Simulation summary

Task: estimate the r2SCAN+rVV10 result for NpScLi$_{2}$Cl$_{8}$ (#10).
Answer: effective valence band density of states (300 K) 4.2e+20 cm⁻³, valence-band separation E$_{v1}$ − E$_{v2}$ within the VBM spin channel 0.15 eV and energy offset to the valence-band maximum of the other spin channel 2.42 eV

Task: estimate the DFT-r2SCAN result for RuTlCs$_{2}$F$_{6}$ (#225).
Answer: effective valence band density of states (300 K) 2.4e+21 cm⁻³, valence-band separation E$_{v1}$ − E$_{v2}$ within the VBM spin channel 0.00 eV and energy offset to the valence-band maximum of the other spin channel 0.38 eV